According to r2SCAN+rVV10, Cu1 F16 Sb2 Xe2 (P2<sub>1</sub>/c) has a volume of the conventional unit cell (42 atoms) of 694.3 Å³ and a volume per atom of 16.53 Å³.
According to r2SCAN meta-GGA, Bi1 O22 Sr4 V6 W1 (P1) has a volume of the conventional unit cell (Z = 1) of 474.0 Å³.